Simulation summary

Compound  Symmetry  System  Method  Result
In$_5$MnZr  P4/mmm  -  r²SCAN + SOC  magnetic anisotropy constant -1.13 MJ/m³; magnetic anisotropy energy -1.1 meV per magnetic atom
CaCTeO$_5$  Pbca  -  r2SCAN  electrons per atom (filled shells, C 2p) 1.4; band centre from the valence band top (filled shells, C 2p) -6.02 eV; electrons per atom (filled shells, Te 5s) 1.4; band centre from the valence band top (filled shells, Te 5s) -8.01 eV; electrons per atom (filled shells, Te 5p) 1.9; band centre from the valence band top (filled shells, Te 5p) -4.03 eV
VNbO$_4$  P2/c  at a temperature of 300 K  r²SCAN+U  lattice thermal conductivity within one 100 nm grain (a) 7.0 W/(m K); lattice thermal conductivity within one 100 nm grain (b) 5.5 W/(m K); lattice thermal conductivity within one 100 nm grain (c) 9.3 W/(m K)
MgAl$_2$O$_4$(100)/ZnGa$_2$O$_4$(100) junction, coincidence cell 2  -  -  r²SCAN+rVV10  shortest distance across 1.90 Å
Na6Fe2(CO3)4(SO4)  Fddd  -  r²SCAN+U  electron mass (along b) 10 m_e; electron mass (along c) 11 m_e
AcLa$_2$Cs$_3$Se$_6$  C2/m  -  r²SCAN+rVV10  electron mass (at 5° from the normal to the ab plane) 0.61 m_e; electron mass (across that direction) 0.54 m_e
Cd$_4$MgS$_3$Se$_2$  R3m  -  HSE06  electron effective mass 0.16 m_e
WFeMn$_2$O$_6$  P1  -  r²SCAN+U  elastic constant (C45) -5.9 GPa; elastic constant (C46) -6.2 GPa; elastic constant (C56) 7.1 GPa